Calculated properties

## ordered Cd₀.₈Zn₀.₂Se₀.₂Te₀.₈ [I4̄m2, No. 119]
r2SCAN meta-GGA results
volume of the conventional unit cell (20 atoms): 650.6 Å³

## TiSi₄C₅ [P3m1, No. 156]
optB88-vdW results
unit cell volume (10 atoms): 109.8 Å³

## RbKTl₂Cl₄ [P2/m, No. 10]
DFT (PBEsol) results
conventional cell volume: 258.5 Å³
number of formula units Z: 1
volume per atom: 32.31 Å³

## RuRh [R3̄m, No. 166]
DFT (PBE) results
volume of the unit cell (hexagonal axes): 83.53 Å³
number of formula units Z: 3

## Mg2SiSe4 [I-42m]
r2SCAN+D4 results
unit cell volume (Z = 2): 372.6 Å³

## hexagonal CdSe
PET-MAD-S 1.6 (machine-learned potential) results
conventional cell volume: 115.4 Å³
number of atoms in the cell: 4

## Zr₃Co₄Zn [R3̄m, No. 166]
r2SCAN+rVV10 results
cell volume V (hexagonal axes, Z = 3): 358.8 Å³

## NbV₂Mo [F4̄3m, No. 216]
HISS results
cell volume: 234.6 Å³
number of formula units Z: 4
volume per atom: 14.67 Å³

## Sc₂Fe₂GeSiC [Cm, No. 8]
r2SCAN meta-GGA results
conventional cell volume (14 atoms): 201.2 Å³

## Pd₈In [I4/mmm, No. 139]
r2SCAN meta-GGA results
unit-cell volume: 276.2 Å³
number of atoms in the cell: 18

## Rb2Al2Se3S [P1]
LAK results
unit cell volume: 249.5 Å³
number of atoms in the cell: 8
volume per atom: 31.18 Å³

## MgCuPCl [R3m]
PBE+D3(BJ) results
unit cell volume (hexagonal axes, Z = 3): 225.7 Å³

## Sr2Ir2SnSi [P4mm]
r2SCAN meta-GGA results
conventional cell volume (6 atoms): 143.9 Å³
volume per atom: 23.98 Å³

## wurtzite AlSb [P63mc]
MACE-MPA-0+D3(BJ) (machine-learned potential) results
volume of the conventional unit cell (Z = 2): 115.7 Å³

## Ta₄GeTe [P4/nmm, No. 129]
r2SCAN+rVV10 results
conventional cell volume (12 atoms): 236.0 Å³
volume per atom: 19.67 Å³

## SiNb₂N₃ [P3̄m1, No. 164]
DFT (PBE) results
volume of the conventional unit cell: 58.78 Å³
number of formula units Z: 1
volume per atom: 9.796 Å³

## Hf2TiInC [P4/mmm]
DFT (PBEsol) results
conventional cell volume (5 atoms): 84.24 Å³
volume per atom: 16.85 Å³

## Sr₂GeO₄ [Ama2, No. 40]
DFT (PBEsol) results
unit-cell volume: 428.0 Å³
number of formula units Z: 4

## Sc₅Se₆S₂ [P2₁, No. 4]
r2SCAN+rVV10 results
volume of the conventional unit cell: 1230 Å³
number of formula units Z: 4
volume per atom: 23.65 Å³

## BaBiO₃ [R3̄, No. 148]
r2SCAN meta-GGA results
cell volume V (hexagonal axes): 549.9 Å³
number of atoms in the cell: 30
volume per atom: 18.33 Å³

## In₃AlSb₄ [Fmm2, No. 42]
r2SCAN meta-GGA results
unit-cell volume: 1077 Å³
number of formula units Z: 4
volume per atom: 33.65 Å³

## SbSe2 [C2/m]
r2SCAN+D3(BJ) results
volume of the conventional unit cell: 338.9 Å³
number of formula units Z: 4
volume per atom: 28.24 Å³

## LiPbI₃ [P2₁/m, No. 11]
r2SCAN+rVV10 results
unit cell volume (Z = 2): 386.1 Å³

## Sc₄RuIr₃ [I4/mmm, No. 139]
r2SCAN meta-GGA results
unit cell volume (Z = 2): 263.2 Å³